Calculated properties

compound & symmetry & case & theory & remark & result \\
\hline
rhombohedral InSe (0001)/tetragonal Ba$_4$As$_2$O (001) interface & - & - & r2SCAN+rVV10 & - & ideal work of separation (W$_{sep}$) 0.43 J/m²; shortest distance across the interface 3.46 Å; interfacial dipole energy 1.57 eV \\
CdCaCs$_2$Cl$_6$ & #225 & - & r2SCAN+rVV10 & - & Cs-site V$_{zz}$ 0.00 ×10²¹ V/m²; Ca-site V$_{zz}$ 0.00 ×10²¹ V/m²; Cd-site V$_{zz}$ 0.00 ×10²¹ V/m²; Cl-site V$_{zz}$ 7.66 ×10²¹ V/m²; electric field gradient asymmetry η at the chlorine nucleus 0.00; unsigned quadrupole coupling constant (QCC) of Cl 15.1 MHz \\
CuEuSb & #194 & - & r2SCAN meta-GGA & - & real permittivity ε′ at 633 nm 20; optical dielectric constant (imaginary part, 633 nm) 14 \\
RhTiZrHf & #44 & - & r2SCAN meta-GGA & - & closest Ti–Rh contact distance 2.76 Å; closest Hf–Rh contact distance 2.82 Å; closest Zr–Ti contact distance 2.84 Å \\
BiCu$_4$Sr$_2$Sb$_3$ & #115 & - & r2SCAN meta-GGA & - & resistivity × MFP, worst axis 55.9 ×10⁻¹⁶ Ω m² \\
M'-type yttrium tantalate & - & V$_{Ta}$, in the growth that favours it most & r2SCAN with HSE06 band edges & - & formation energy for E$_F$ in the middle of the band gap 4.76 eV \\
InPtRh$_2$ & #123 & neutral V$_{Pt}$, 32-atom cell & DFT (PBEsol) & - & near-Fermi-level density of states (DOS, window half-width ≈ 0.4 eV) 0.961 states/eV per atom \\
BaIr0.5Rh0.5In2 & Cmcm & random alloy & r2SCAN meta-GGA & - & energy of mixing 0.9 meV per atom; enthalpic interaction parameter 0.014 eV per shared site; density ρ 8.14 g/cm³; excess volume relative to Vegard's law 0.1 % \\
Ba2InNbO6 & Fm-3m & at 300 K & r2SCAN meta-GGA & - & median MFP of heat-carrying phonons 9.0 nm; median v$_g$ of heat-carrying phonons 3.2 km/s; median lifetime of heat-carrying phonons 4.5 ps \\
Ni$_3$MgB$_2$ & #181 & - & r2SCAN meta-GGA & - & Mg c-axis RMS displacement at 298 K 0.084 Å; Mg RMS displacement ⊥ c at 298 K 0.083 Å; Ni c-axis RMS displacement at 298 K 0.063 Å; Ni RMS displacement ⊥ c at 298 K 0.064 Å; B c-axis RMS displacement at 298 K 0.067 Å; B RMS displacement ⊥ c at 298 K 0.076 Å \\
La2In3Sn3 & Pmmm & - & r2SCAN meta-GGA & - & reflectance at 450 nm 64 %; reflectance at 550 nm 70 %; reflectance at 633 nm 73 %; reflectance at 650 nm 73 % \\
Ca2GaSn & Amm2 & - & r2SCAN meta-GGA & - & Bader volume averaged over Ca sites 16.1 Å3; Bader volume averaged over Ga sites 37.0 Å3; Bader volume averaged over Sn sites 44.1 Å3 \\
stannite-type SnCdCu$_2$Te$_4$ & - & neutral V$_{Cu}$, Cu-rich & r2SCAN+rVV10 & - & energy of formation 0.2 eV \\
In$_6$La$_5$Ca & #65 & - & r2SCAN meta-GGA & - & stiffness coefficient c$_{11}$ 93.0 GPa; stiffness coefficient c$_{12}$ 9.7 GPa; stiffness coefficient c$_{13}$ 43.8 GPa; stiffness coefficient c$_{22}$ 95.3 GPa; stiffness coefficient c$_{23}$ 41.7 GPa; stiffness coefficient c$_{33}$ 60.9 GPa \\
cubic GaP (110) on tetragonal CuAlS$_2$ (110) & - & - & r2SCAN+rVV10 with dielectric-dependent hybrid r2SCAN band edges & not checked against measurements & band offset VBM(film) − VBM(substrate) 0.66 eV; band offset CBM(film) − CBM(substrate) -0.47 eV \\
W$_5$V$_4$Ta & #123 & - & r2SCAN meta-GGA & - & imaginary part of the interband dielectric function at 0.5 eV 37; imaginary part of the interband dielectric function at 0.75 eV 25; imaginary part of the interband dielectric function at 1 eV 24; imaginary part of the interband dielectric function at 1.25 eV 24; imaginary part of the interband dielectric function at 1.5 eV 25; imaginary part of the interband dielectric function at 2 eV 23 \\
L12 Pt$_3$Er & - & - & r2SCAN meta-GGA & - & number of 5d electrons per erbium atom in filled states 2.3; DOS-weighted average of E − E$_F$ over occupied Er 5d states -3.44 eV; number of 5d electrons per platinum atom in filled states 9.0; DOS-weighted average of E − E$_F$ over occupied Pt 5d states -3.09 eV \\
Mn2PdAuSb2 & P-4m2 & - & HSE06 hybrid DFT & - & near-Fermi-level density of states (DOS, window half-width ≈ 0.2 eV) 0.177 states/eV per atom; spin polarization around the Fermi energy 53.91 %; largest atomic spin magnetic moment 4.408 Bohr magnetons \\
Fe4Co4Ni5 & I4/m & - & r2SCAN meta-GGA & - & magnetic polarization J 1.83 T; spin polarization P at the Fermi energy -52 % \\
amorphous Ta58Ti35Nb7 oxide & - & - & r2SCAN with HSE06's shift & a learned potential made the glass & calculated optical gap E$_{opt}$ from Tauc extrapolation 4.300 eV; refractive index n at λ = 633 nm 2.227 \\
C$_{11}$H$_{13}$CuNO$_6$ & #4 & - & HSE06 hybrid DFT & - & largest sphere-integrated Cu moment magnitude 0.75 Bohr magnetons \\
SnBiCsCl$_6$ & #149 & - & r2SCAN+rVV10 shifted to the HSE06 gap & - & ordinary index n$_o$ at 589 nm (E ⊥ c) 1.93; refractive index for 589 nm light polarised parallel to the c-axis 1.91 \\
ordered Hg$_{0.8}$Cd$_{0.2}$Se & #119 & - & r2SCAN+rVV10 & - & lowest formation energy of an A$_B$ + B$_A$ antisite defect pair 0.01 eV \\
LaPt2ZnGa & I-4m2 & - & r2SCAN meta-GGA & - & bulk modulus K 121 GPa \\